First-principles data

[r2SCAN meta-GGA] Ti-V-W-Mo compound TiVWMo₃ (P2₁/m): ratio of absorption cross-section to particle volume for a small sphere suspended in water at wavelengths of 400 to 700 nm = 10 μm²/μm³, ratio of absorption cross-section to particle volume for a small sphere suspended in water at wavelengths of 700 to 1350 nm = 3.7 μm²/μm³
[r2SCAN meta-GGA] a-Si₀.₆Ta₀.₄O₁.₈₉N₀.₂₁/GaN gate stack (remark: a learned potential made the glass): dielectric layer mass density = 4.158 g cm⁻³, high-frequency dielectric constant of the insulator = 2.852
[r2SCAN meta-GGA] CaPd2Sb2 (P4/nmm) (remark: metallic, and in good metals electrons carry most of the heat): bulk modulus divided by modulus of rigidity = 6.89, longitudinal wave speed cL = 3.76 km/s, transverse sound velocity = 1.31 km/s, average sound velocity = 1.49 km/s, T_Debye = 157 K, amorphous limit of the lattice thermal conductivity = 0.44 W/mK
[r2SCAN+rVV10] Li2BaGeTe4 (I-42m): theoretical min. direct gap = 0.45 eV, theoretical band gap with SOC = 0.47 eV
[HSE06 hybrid DFT] hexagonal La₂O₃, substitutional Zr impurity at the La site complexed with a La vacancy (remark: the host may rearrange around Zr_La–v_La(-4); Zr_La–v_La(-4) may not be converged): ε(3-/4-) − Ev = 5.16 eV, Ec − ε(3-/4-) = 0.15 eV
[HSE06 + spin-orbit coupling] CuAg₂PS₄ (I4̄), electron transport: S (900 K, doping 1e+18 cm⁻³) = -482 μV/K, S (900 K, doping 1e+19 cm⁻³) = -291 μV/K, S (900 K, doping 1e+20 cm⁻³) = -150 μV/K, S (900 K, doping 1e+21 cm⁻³) = -110 μV/K
[r2SCAN meta-GGA] Mg4In4Sn (I4/mmm): free-carrier plasma frequency = 7.30 eV, rms Fermi velocity ⟨v_F²⟩^(1/2) = 11.2 ×10⁵ m/s, bulk resistivity × electron mean free path = 11.0 ×10⁻¹⁶ Ω m², minimum plasma frequency = 7.01 eV, largest intraband plasma frequency = 7.43 eV, resistivity × MFP along the best axis = 10.8 ×10⁻¹⁶ Ω m²
[a learned potential] amorphous Ge37S63: density ρ = 2.830 g cm⁻³, number of atoms per unit volume = 36.206 atoms/nm³, average coordination number Z = 2.710
[r2SCAN meta-GGA] Pt4B (R-3m): interband contribution to ε2 at 3 eV = 13, interband contribution to ε2 at 5 eV = 7.1
[MACE-MPA-0 (machine-learned potential)] cesium potassium oxide (CsKO) (C2/m) (remark: without LO-TO splitting): highest Γ-point phonon frequency = 283 cm-1
[HSE06 + spin-orbit coupling] yttrium copper zinc arsenide (YCuZnAs₂) (P3m1), holes: S (600 K, doping 1e+18 cm⁻³) = 242 μV/K, S (600 K, doping 1e+19 cm⁻³) = 264 μV/K, S (600 K, doping 1e+20 cm⁻³) = 128 μV/K
[r2SCAN+rVV10] C₂Cl₂FNS (P2₁2₁2₁), +3.6% biaxial strain in the (001) plane, other dimensions held: theoretical Eg = 3.97 eV
[r2SCAN + spin-orbit coupling] Y₃Si₅ON₉ (Pbcm): VB spin splitting = 0.00 meV, valence-band spin-splitting strength αv = 0.00 eV Å, CB spin splitting = 0.00 meV, conduction-band spin-splitting coefficient α = 0.00 eV Å
[Meep, on PBEsol] YAuSi (P63mc), gap: HSE06: reticle-induced offset in best focus between two pitches = 10.2 nm, photomask dense-line image contrast = 93.1 %
[DFT (PBEsol)] Cu₄Sr₄Si₃Ge₅ (Cm): enthalpy of formation = -0.44 eV/atom
[r2SCAN+U] VAl₂BO₆ (Pnma): volume per atom = 8.7 A^3/atom